First-principles data

Crystal, Symmetry, Theory, Result
TaPt6Ga, P4/mmm, TM, cell volume (Z = 1) 121.1 Å³
BeGe, P213, DFT (r2SCAN), cell volume 108.0 Å³; number of atoms in the cell 8
ordered In1.5Ga0.5O3, R3, MACE-MPA-0+D3(BJ) (machine-learned potential), "cell volume (hexagonal axes, 30 atoms) 363.4 Å³"
CrS2, R3m, PET-MAD-S 1.6+D3(BJ) (machine-learned potential), "cell volume (hexagonal axes, Z = 3) 148.8 Å³"
W3MoS2Se6, Pm, PBE+D3(BJ), cell volume 231.2 Å³; number of formula units Z 1
L12 LaSn3, Pm-3m, rSCAN, cell volume (Z = 1) 110.6 Å³; volume per atom 27.65 Å³
rock-salt CaTe, Fm-3m, r²SCAN+rVV10, cell volume (8 atoms) 255.8 Å³
ScPt2Ag, I4/mmm, hybrid DFT (HSE06), cell volume 132.0 Å³; number of atoms in the cell 8
face-centered cubic Au, -, PET-OMat-S (machine-learned potential), cell volume 71.76 Å³; number of atoms in the cell 4
Co4Zn3Sn, I4/mmm, DFT (r2SCAN), cell volume 195.0 Å³; number of formula units Z 2
TiRh3, Pm-3m, rSCAN, cell volume (4 atoms) 55.86 Å³; volume per atom 13.96 Å³
Li2Ba3Si2, Pbcm, DFT (r2SCAN), cell volume (Z = 4) 848.4 Å³
RuIrTe4, P21/c, r²SCAN+rVV10, cell volume (12 atoms) 266.6 Å³
MgCuZn3, Fm-3m, DFT (r2SCAN), cell volume (120 atoms) 1764 Å³
KH2PO4, Fdd2, r²SCAN+rVV10, cell volume (64 atoms) 751.4 Å³
Ru3AlSi2, P4/mmm, DFT (r2SCAN), cell volume 75.54 Å³; number of atoms in the cell 6; volume per atom 12.59 Å³
ordered Ta0.5Nb0.5P, Imm2, DFT-PBE, cell volume 127.6 Å³; number of atoms in the cell 8
CsCl-type ScAg, -, DFT (LDA), cell volume 37.17 Å³; number of atoms in the cell 2; volume per atom 18.59 Å³
Mn3AuZn4, Cmmm, SevenNet-l3i5 (machine-learned potential), cell volume 232.9 Å³; number of atoms in the cell 16
InTaF3, P-1, DFT (r2SCAN), cell volume (Z = 16) 1435 Å³
W2Ni, I4/mmm, DFT-PBEsol, cell volume 84.88 Å³; number of formula units Z 2
CsCdN3O6, R3, MACE-MPA-0+D3(BJ) (machine-learned potential), "cell volume (hexagonal axes, Z = 3) 500.5 Å³"
Mo2PdCu, P21, DFT (r2SCAN), cell volume (Z = 12) 694.6 Å³
Zr3MoC4, I4/mmm, DFT-PBEsol, cell volume 191.2 Å³; number of formula units Z 2
Ba5NiAg, C2/c, DFT (r2SCAN), cell volume (28 atoms) 1411 Å³; volume per atom 50.40 Å³
InSb3STe3Se2, Cm, r²SCAN+D3(BJ), cell volume (Z = 2) 593.3 Å³; volume per atom 29.67 Å³
Cs2AgBiCl6 double perovskite, Fm-3m, PET-OMAD-S (machine-learned potential), cell volume (40 atoms) 1217 Å³; volume per atom 30.42 Å³
zinc-blende ZnS, F-43m, DFT (r2SCAN), cell volume 156.6 Å³; number of atoms in the cell 8
RuRh, P3m1, MACE-MPA-0 (machine-learned potential), cell volume (Z = 4) 111.5 Å³
Mn3Cu2Ag3, Immm, DFT (r2SCAN), cell volume 244.1 Å³; number of formula units Z 2
ordered Sc0.25Al0.75N, Amm2, DFT (LDA), cell volume (16 atoms) 178.2 Å³
BaTaS3, P63/mmc, DFT (r2SCAN), cell volume (Z = 2) 236.7 Å³